Simulation summary

| crystal | method | remark | result |
|---|---|---|---|
| Si-ended X1 oxyorthosilicate-structured La2SiO5 (010)–CuPd (110) interface | r²SCAN+rVV10 | this method failed a lab check: a work of adhesion's change between two substrates | work of separation (WoS) 1.00 J/m2; min(W_sep, 2γ_metal) 1.00 J/m2; contact angle (CA) 119 ° |
| tetragonal HfH2 (112) deposited on orthorhombic GeAsSe (001) | r²SCAN+rVV10 | this method failed a lab check: work of separation | work of interfacial separation 1.19 J/m2 |
| hexagonal PdTe (0001) deposited on hexagonal LaSeF (0001), lattice match 4 | r²SCAN+rVV10 | this method failed a lab check: work of separation | work of interfacial separation 1.31 J/m2 |
| monoclinic MoO2 (10-1) deposited on hexagonal RhTe (10-10) | r²SCAN+rVV10 | - | work of interfacial separation 0.320 J/m2; smallest cross-interface atomic separation 2.63 Å; work function difference (MoO2 minus RhTe) -0.0211 eV |
| orthorhombic TiB (001) deposited on cubic YMg (100) | r²SCAN+rVV10 | - | work of interfacial separation 3.32 J/m2; smallest cross-interface atomic separation 2.29 Å |
| cubic VN (100) deposited on orthorhombic AgCuS (010) | r²SCAN+rVV10 | this method failed a lab check: work of separation | work of interfacial separation 0.75 J/m2 |
| hexagonal NiSb (0001) deposited on rhombohedral YOF (0001) | r²SCAN+rVV10 | this method failed a lab check: work of separation | work of interfacial separation 0.90 J/m2 |
| cubic LiZnN (110) deposited on cubic BAs (110) | r²SCAN+rVV10 | - | work of interfacial separation 2.75 J/m2; smallest cross-interface atomic separation 1.56 Å; interface dipole (ID) -3.08 eV |
| cubic ZrN (100) deposited on hexagonal Ti (10-10) | r²SCAN+rVV10 | - | work of interfacial separation 3.30 J/m2; smallest cross-interface atomic separation 2.15 Å; work function difference (ZrN minus Ti) -1.88 eV |
| P-4m2 Ga2AsP(001) [zincblende (100)] on I4/mmm SnF4(001), fit 2 | r²SCAN+rVV10 | - | work of interfacial separation 0.513 J/m2; smallest cross-interface atomic separation 2.17 Å; interface dipole (ID) -1.81 eV |
| cubic YH2 (111) deposited on hexagonal Pd2Si (0001) | r²SCAN+rVV10 | - | work of interfacial separation 2.60 J/m2; smallest cross-interface atomic separation 1.79 Å; work function difference (YH2 minus Pd2Si) -1.68 eV |
| Fm-3m RbI(100) on Pnma Ca2GeO4(100) | r²SCAN+rVV10 | - | work of interfacial separation 0.523 J/m2; smallest cross-interface atomic separation 2.75 Å; interface dipole (ID) 1.26 eV |
| cubic HoRh (110) deposited on trigonal MgAl2C2 (0001) | r²SCAN+rVV10 | this method failed a lab check: work of separation | work of interfacial separation 1.75 J/m2 |
| P63/mmc MoSe2(0001) on P42/mnm GeO2(100) | r²SCAN+rVV10 | - | work of interfacial separation 0.32 J/m2; smallest cross-interface atomic separation 3.17 Å; interface dipole (ID) -0.45 eV |
| δ-MoN-structured MoN (10−11)–Y (0001) interface | r²SCAN+rVV10 | this method failed its lab check | work of separation (WoS) 3.62 J/m2; min(W_sep, 2γ_metal) 2.42 J/m2; contact angle (CA) 0 ° |
| F-43m GaSb(110) on P-4m2 Ga2AsP(112) [zincblende (110)] | r²SCAN+rVV10 | - | work of interfacial separation 0.75 J/m2; smallest cross-interface atomic separation 2.41 Å; interface dipole (ID) -0.27 eV |
| tetragonal HfSiO4 (100) deposited on tetragonal Bi2O2Se (101) | r²SCAN+rVV10 | - | work of interfacial separation 0.337 J/m2; smallest cross-interface atomic separation 2.73 Å; interface dipole (ID) 0.0363 eV |
| orthorhombic IrSi (101) deposited on orthorhombic TaNi3 (001) | r²SCAN+rVV10 | - | work of interfacial separation 4.00 J/m2; smallest cross-interface atomic separation 2.10 Å; work function difference (IrSi minus TaNi3) 0.152 eV |
| stack of two MgBr2 monolayers | r²SCAN+rVV10 | - | interlayer separation energy 0.176 J/m2; in-plane interlayer spring constant per unit area (k∥) 9.08 GPa/nm; vdW gap between facing atomic planes 3.28 Å |
| cubic CaF2 (111) deposited on monoclinic LaNbO4 (110), lattice match 2 | r²SCAN+rVV10 | - | work of interfacial separation 0.661 J/m2; smallest cross-interface atomic separation 2.40 Å; interface dipole (ID) 0.611 eV |
| orthorhombic Cu2SnTe3 (010) deposited on hexagonal WC (10-10) | r²SCAN+rVV10 | - | work of interfacial separation 1.33 J/m2; smallest cross-interface atomic separation 2.03 Å; work function difference (Cu2SnTe3 minus WC) -1.05 eV |
| cubic VFeSb (110) deposited on cubic Ge (110), lattice match 2 | r²SCAN+rVV10 | - | work of interfacial separation 2.58 J/m2; smallest cross-interface atomic separation 2.34 Å; interface dipole (ID) -0.267 eV |
| fluorite-structured CaF2 (111)–Re (0001) interface | r²SCAN+rVV10 | this method failed a lab check: a work of adhesion's change between two substrates | work of separation (WoS) 0.56 J/m2; min(W_sep, 2γ_metal) 0.56 J/m2; contact angle (CA) 146 ° |
| rhombohedral NiS (02-21) deposited on cubic ScF3 (110) | r²SCAN+rVV10 | this method failed a lab check: work of separation | work of interfacial separation 0.499 J/m2 |
| cubic SrO (100) deposited on cubic Rb2TeCl6 (111), lattice match 2 | r²SCAN+rVV10 | - | work of interfacial separation 0.345 J/m2; smallest cross-interface atomic separation 3.04 Å; interface dipole (ID) -0.145 eV |
| orthorhombic SrH2 (100) deposited on cubic Ge (111) | r²SCAN+rVV10 | - | work of interfacial separation 1.67 J/m2; smallest cross-interface atomic separation 1.61 Å; interface dipole (ID) -1.10 eV |
| F-43m ZnTe(110) on R-3m RbLuSe2(10-14) | r²SCAN+rVV10 | - | work of interfacial separation 0.38 J/m2; smallest cross-interface atomic separation 2.49 Å; interface dipole (ID) 0.97 eV |
| monoclinic Mg3P2O8 (011) deposited on cubic BN (110) | r²SCAN+rVV10 | - | work of interfacial separation 0.694 J/m2; smallest cross-interface atomic separation 1.51 Å; interface dipole (ID) -0.398 eV |
| orthorhombic RbO (001) deposited on cubic Lu2O3 (110) | r²SCAN+rVV10 | - | work of interfacial separation 0.745 J/m2; smallest cross-interface atomic separation 2.23 Å; interface dipole (ID) -2.82 eV |
| orthorhombic KAuO2 (011) deposited on hexagonal Ba4Ta2O9 (10-12) | r²SCAN+rVV10 | - | work of interfacial separation 0.60 J/m2; smallest cross-interface atomic separation 2.57 Å; interface dipole (ID) 0.61 eV |
| orthorhombic Ni2Si (001) deposited on monoclinic Pt3Si (11-1) | r²SCAN+rVV10 | - | work of interfacial separation 3.65 J/m2; smallest cross-interface atomic separation 2.21 Å; work function difference (Ni2Si minus Pt3Si) -0.63 eV |
| Fm-3m Li2S(110) on I-42d ZnSnAs2(110) | r²SCAN+rVV10 | - | work of interfacial separation 1.04 J/m2; smallest cross-interface atomic separation 2.49 Å; interface dipole (ID) -1.35 eV |